r2SCAN gives BiMoO4Cl [C2/m] a mean Bader charge (Bi) of 2.07 e, a mean Bader charge (Mo) of 2.76 e, a mean Bader charge (O) of -1.05 e and a mean Bader charge (Cl) of -0.62 e.
PBEsol predicts that a neutral Pd vacancy (12-fold site) in La2Pd5Si2 [P4/mmm] (36-atom cell, from the pure elements) has a defect formation energy of 1.64 eV.
r2SCAN gives O$_4$SnZr [I4$_1$md, no. 109] a volume of 12.5 Å³ per atom.
r2SCAN predicts that Mg2Zn3Ga [Cm] has an elastic constant (C11) of 98.4 GPa, an elastic constant (C12) of 37.7 GPa, an elastic constant (C13) of 58.3 GPa, an elastic constant (C22) of 150 GPa, an elastic constant (C23) of 35.7 GPa and an elastic constant (C33) of 97.0 GPa.
r2SCAN gives Bi$_4$O$_{11}$Ru$_2$ [P$\bar{1}$, no. 2] (temp. 300 K) a frequency below which heat is carried in 100 nm grains (50%) of 43 cm-1 and a frequency below which heat is carried in 100 nm grains (90%) of 291 cm-1.
r2SCAN predicts that BaPb2V6O18 [C2] has an energy of formation of -2.48 eV per atom.
r2SCAN gives indium at the tin position in CoFe$_2$Sn [F$\bar{4}$3m, no. 216] (substituted fraction x = 1/8) a substitution energy of 0.24 eV.
r2SCAN gives FeNiP$_2$Sc [I$\bar{4}$m2, no. 119] a net moment of 0.32 μB per atom.
r2SCAN gives BaSrSn3 [Cmcm] a unscreened plasma energy of free electrons of 2.80 eV, a least unscreened plasma energy over polarisations of 1.65 eV, a lowest plasmon of 11.01 eV, a sunlight absorbed by an opaque piece of 54 %, a daylight through a 10 nm film of 35 % and a width of hyperbolic range of 0.20 eV.
PBEsol gives Co$_5$W [P$\bar{6}$2m, no. 189] (remark: without LO-TO splitting) a top optical phonon of 296 cm⁻¹.
LDA gives CaCu$_2$Sn$_2$ [Cmcm, no. 63] a density of states within about 0.2 eV of the Fermi level of 0.344 states/eV per atom.
r²SCAN+rVV10 predicts that Ag$_2$In$_2$SbSn [R3m, no. 160] has an energy of formation of 0.04 eV per atom.
HSE06 gives K$_4$O$_4$Pb [P$\bar{1}$, no. 2] an electronic permittivity of 2.78, a refractive index of 1.67, a birefringence of 0.036, a reflectance below the gap of 0.062 and an electronic polarisability of 16.6 Å³ per formula unit.
HSE06+SOC predicts that holes in Cd$_2$MgSe$_4$Zn [I$\bar{4}$, no. 82] has a highest power factor over relaxation time (300 K) of 7.4 ×10¹⁰ W/(m K² s), a highest power factor over relaxation time (600 K) of 25 ×10¹⁰ W/(m K² s) and a highest power factor over relaxation time (900 K) of 47 ×10¹⁰ W/(m K² s).
r²SCAN+U gives CaO$_{10}$V$_4$ [Pmm2, no. 25] a shear modulus of 35.7 GPa, a Young's modulus of 89.6 GPa, a Poisson ratio of 0.26, a density of 3.45 g/cm³, a hydrostatic bulk modulus of 41.6 GPa and a universal anisotropy index of 2.6.
PET-OMAD-S (machine-learned potential) gives AsGa$_3$InP$_3$ [R3m, no. 160] a volume of 22.0 Å³ per atom.
r2SCAN gives O$_9$Si$_3$SnSr [P$\bar{6}$c2, no. 188] a largest longitudinal e of 0.11 C/m², a largest longitudinal d of 1.0 pC/N, a largest shear d of 2.0 pC/N, a size of hydrostatic d of 0.0 pC/N, a largest longitudinal g of 15.5 mV m/N and a largest thickness coupling k2 of 0.1 %.
HSE06+SOC gives FRhSe [P3m1, no. 156] a undoped Seebeck coefficient (a, 900 K) of -336 μV/K and a undoped Seebeck coefficient (c, 900 K) of 360 μV/K.
the study of a defect (r²SCAN+rVV10, against HSE06's band edges, with one trapped carrier's self-interaction removed) gives interstitial Cl in RbNa2Bi [Pmmn] a defect's formation energy in mid-gap, under the growth that favours it of 1.26 eV and an interstitial's formation energy in mid-gap, from its element of -2.76 eV.
r2SCAN gives the (001) face of Ag$_3$AuCa$_2$ [Cm, no. 8] (CaAu-terminated, with Ag beneath) a work function of 3.03 eV.
r²SCAN with HSE06 band edges predicts that aluminum at the magnesium position in Mg$_6$O$_8$Ti [Fm$\bar{3}$m, no. 225] has a unpaired electrons (charge +1) of 0.00 and a unpaired electrons (charge 0) of 1.
r2SCAN gives Cr$_3$P [Pm$\bar{3}$n, no. 223] (remark: metallic, and in good metals electrons carry most of the heat) a bulk over shear modulus of 1.39, a longitudinal sound speed of 7.80 km/s, a transverse sound speed of 4.73 km/s, a mean sound speed of 5.22 km/s, a Debye temperature of 703 K and a minimum lattice thermal conductivity of 2.0 W/(m K).
HSE06 gives CsCl-type HK (+2.4% biaxial (001) strain at constant perpendicular cell length) a calculated smallest direct gap of 4.724 eV, an energy relative to the unstrained cell of 3.226 meV/atom and a mean in-plane stress, positive in tension of 1.172 GPa.
r2SCAN gives Co$_2$RhTa$_2$ [P4/mbm, no. 127] a unscreened plasma energy of free electrons of 3.37 eV, a least unscreened plasma energy over polarisations of 2.89 eV, a lowest plasmon of 15.33 eV, a sunlight absorbed by an opaque piece of 43 %, a daylight through a 10 nm film of 20 % and a width of hyperbolic range of 0.00 eV.
r2SCAN predicts that a neutral vacancy on the carbon sublattice in CMgY$_3$ [Pm$\bar{3}$m, no. 221] (periodic cell with 40 atoms) has a mean outward shift of the defect site's first shell of neighbours of 0.101 Å and a largest shift of a host atom of 0.101 Å.
r²SCAN+rVV10 with HSE06 band edges gives lithium at the calcium position in AcAgCaTe$_3$ [P2$_1$/m, no. 11] (in the growth limit that most favours this defect) a formation energy with Fermi level in mid gap of 0.29 eV.
GW (G0W0@PBEsol) gives C$_3$Si$_2$Ti [P3m1, no. 156] a calculated band gap of 1.75 eV.
r2SCAN gives Zn4Se3S [P-43m] a powder d of 15.8 pm/V, a largest d with pump and harmonic polarised alike of 21.6 pm/V, a refractive index of 2.481 and a Miller ratio of 0.116 pm/V.
r²SCAN+rVV10 predicts that I4$_1$/amd YPO$_4$(100) on top of I4$_1$/amd YVO$_4$(100) has a work of separation of 1.80 J/m², a shortest distance across of 2.24 Å and an interface dipole of 0.0546 eV.
PBEsol predicts that As$_2$Cu$_2$EuSr [P$\bar{3}$m1, no. 164] (remark: without LO-TO splitting) has a top optical phonon of 223 cm⁻¹.
r2SCAN gives Co$_5$La$_4$Ru [C2/m, no. 12] a net moment of 0.00 μB per atom.
r²SCAN+rVV10 predicts that Pnma BeAl$_2$O$_4$(100) on top of P6$_3$mc BeO(10$\bar{1}$0) has a work of separation of 3.17 J/m², a shortest distance across of 1.64 Å and an interface dipole of -0.0355 eV.